Calculated properties

WPd9Zn2 intermetallic (P4/mmm) by r²SCAN → electrons per atom (filled shells, W 5d) 4.7, band centre from the Fermi level (filled shells, W 5d) -3.52 eV, electrons per atom (filled shells, Pd 4d) 9.3, band centre from the Fermi level (filled shells, Pd 4d) -2.90 eV, electrons per atom (filled shells, Zn 3d) 10, band centre from the Fermi level (filled shells, Zn 3d) -6.87 eV
cobalt platinum oxide CoPtO2 (R-3m) by r2SCAN+U → electrons per atom (filled shells, Co 3d) 7.2, band centre from the Fermi level (filled shells, Co 3d) -3.93 eV, electrons per atom (filled shells, Pt 5d) 8.6, band centre from the Fermi level (filled shells, Pt 5d) -3.37 eV, electrons per atom (filled shells, O 2p) 4.9, band centre from the Fermi level (filled shells, O 2p) -6.27 eV
ScAg2 intermetallic (I4/mmm) by r²SCAN → electrons per atom (filled shells, Sc 3d) 1.9, band centre from the Fermi level (filled shells, Sc 3d) -1.94 eV, electrons per atom (filled shells, Ag 4d) 9.8, band centre from the Fermi level (filled shells, Ag 4d) -5.25 eV
C7H7NO3 (P-1) by r2SCAN+rVV10 → electrons per atom (filled shells, C 2p) 2.8, band centre from the valence band top (filled shells, C 2p) -4.60 eV, electrons per atom (filled shells, H 1s) 0.7, band centre from the valence band top (filled shells, H 1s) -5.59 eV, electrons per atom (filled shells, O 2p) 4.5, band centre from the valence band top (filled shells, O 2p) -3.61 eV
calcium indium iridium oxide Ca2InIrO6 (P2_1/c) by r²SCAN → electrons per atom (filled shells, O 2p) 5.1, band centre from the valence band top (filled shells, O 2p) -3.57 eV
C7H3NO4Pb (P2_1/c) by r2SCAN+rVV10 → electrons per atom (filled shells, Pb 6s) 1.9, band centre from the valence band top (filled shells, Pb 6s) -5.10 eV, electrons per atom (filled shells, Pb 6p) 1.0, band centre from the valence band top (filled shells, Pb 6p) -2.96 eV, electrons per atom (filled shells, C 2p) 2.5, band centre from the valence band top (filled shells, C 2p) -5.37 eV
Sr2Mg5In5 intermetallic (Pmmm) by r²SCAN → electrons per atom (filled shells, In 5s) 1.5, band centre from the Fermi level (filled shells, In 5s) -5.45 eV, electrons per atom (filled shells, In 5p) 2.9, band centre from the Fermi level (filled shells, In 5p) -2.52 eV
Cs2SrTe2O6 (R-3m) by r²SCAN → electrons per atom (filled shells, Cs 5p) 6.0, band centre from the valence band top (filled shells, Cs 5p) -6.71 eV, electrons per atom (filled shells, Te 5s) 1.2, band centre from the valence band top (filled shells, Te 5s) -7.83 eV, electrons per atom (filled shells, Te 5p) 2.1, band centre from the valence band top (filled shells, Te 5p) -3.62 eV
ScPt4 intermetallic (Imma) by r²SCAN → electrons per atom (filled shells, Sc 3d) 1.8, band centre from the Fermi level (filled shells, Sc 3d) -3.13 eV, electrons per atom (filled shells, Pt 5d) 9.0, band centre from the Fermi level (filled shells, Pt 5d) -3.42 eV
rubidium thallium manganese bromide RbTl2MnBr6 (P1) by r2SCAN+U+rVV10 → electrons per atom (filled shells, Rb 4p) 6.0, band centre from the valence band top (filled shells, Rb 4p) -9.95 eV, electrons per atom (filled shells, Tl 6s) 1.9, band centre from the valence band top (filled shells, Tl 6s) -3.51 eV, electrons per atom (filled shells, Tl 6p) 0.9, electrons per atom (filled shells, Mn 3d) 5.1
Fe2Sb3Te (Pm) by r²SCAN → electrons per atom (filled shells, Fe 3d) 7.0, band centre from the Fermi level (filled shells, Fe 3d) -1.94 eV, electrons per atom (filled shells, Sb 5s) 1.7, band centre from the Fermi level (filled shells, Sb 5s) -9.31 eV, electrons per atom (filled shells, Sb 5p) 3.4, band centre from the Fermi level (filled shells, Sb 5p) -3.10 eV
ScIrSn2 (Cmcm) by r²SCAN → electrons per atom (filled shells, Sn 5p) 2.8, band centre from the Fermi level (filled shells, Sn 5p) -4.19 eV
indium uranium chloride InUCl6 (R-3) by r2SCAN+U → electrons per atom (filled shells, Cl 3p) 5.2, band centre from the valence band top (filled shells, Cl 3p) -2.36 eV
Fe3Ge2O8 (P2_1/c) by r2SCAN+U → electrons per atom (filled shells, Fe 3d) 5.8, band centre from the valence band top (filled shells, Fe 3d) -5.71 eV, electrons per atom (filled shells, Ge 4s) 0.5, band centre from the valence band top (filled shells, Ge 4s) -9.13 eV, electrons per atom (filled shells, Ge 4p) 1.0, band centre from the valence band top (filled shells, Ge 4p) -5.98 eV
AgMnSnTe3 (P21/m) by r2SCAN+rVV10 → electrons per atom (filled shells, Ag 4d) 9.9, band centre from the Fermi level (filled shells, Ag 4d) -4.47 eV, electrons per atom (filled shells, Mn 3d) 5.4, band centre from the Fermi level (filled shells, Mn 3d) -3.49 eV, electrons per atom (filled shells, Sn 5s) 1.9, band centre from the Fermi level (filled shells, Sn 5s) -6.26 eV
Fe6Ni5Ir intermetallic (Cmmm) by r²SCAN → electrons per atom (filled shells, Fe 3d) 6.7, band centre from the Fermi level (filled shells, Fe 3d) -3.04 eV, electrons per atom (filled shells, Ni 3d) 8.8, band centre from the Fermi level (filled shells, Ni 3d) -2.29 eV, electrons per atom (filled shells, Ir 5d) 8.2, band centre from the Fermi level (filled shells, Ir 5d) -3.20 eV